Simulation summary

1. SrMg6In2 in P4/mmm: r²SCAN computed band-gap energy 0.0 eV
2. Cs2ThBr6 in Fm-3m: DSH computed band-gap energy 7.1 eV
3. antifluorite dipotassium monoxide: r²SCANh computed band-gap energy 3.0 eV
4. zinc-blende cadmium(II) telluride in F4̄3m: LDA computed band-gap energy 0.7 eV; vs experiment: band gap 1.45 eV (cubic)